With r2SCAN+rVV10, we obtain for Sr₂CrO₃H (No. 71) (remark: not the ground state) a net moment of 3.00 μB/formula unit.

With OFR2, we obtain for PtCo₄Pd (No. 156) (remark: another spin order may be lower) a net moment of 7.66 μB/formula unit.

With r2SCAN, we obtain for Nb₄W₂CoCu (No. 166) (remark: another spin order may be lower) a net moment of 1.38 μB/formula unit.

With r2SCAN+rVV10, we obtain for Hg₂GeSiP₄ (No. 82) a net moment of 0.00 μB/formula unit.

With r2SCAN, we obtain for Zr₄MnPd₃ (No. 123) a net moment of 0.00 μB/formula unit.

Calculations on rock-salt TmN with PBE (remark: not the ground state) yield a net moment of 1.88 μB/formula unit.

With r2SCAN, we obtain for LiScF₄ (No. 13) a net moment of 0.00 μB/formula unit.

With r2SCAN, we obtain for NaLuHg2O4 (Pmma) a net moment of 0.00 μB/formula unit.

With r2SCAN, we obtain for ScNiP (No. 62) a net moment of 0.00 μB/formula unit.

With r2SCAN+rVV10, we obtain for C₅H₄O₂N₄ (No. 2) a net moment of 0.00 μB/formula unit.

With PBEsol, we obtain for BaFe2SnO6 (P4/mmm) (remark: another spin order may be lower) a net moment of 6.38 μB/formula unit.

With r2SCAN, we obtain for YHfCo₂ (No. 123) a net moment of 1.3 μB/formula unit.

With PBEsol, we obtain for CaCeNb2O8 (C2) a net moment of 0.00 μB/formula unit.

Calculations on BiMnO₃ (No. 146) with LDA (remark: not the ground state) yield a net moment of 1.00 μB/formula unit.

With r2SCAN, we obtain for PtSiO₄ (No. 74) a net moment of 0.00 μB/formula unit.

Calculations on rutile NiF₂ (No. 136) with r2SCAN yield a net moment of 0.00 μB/formula unit.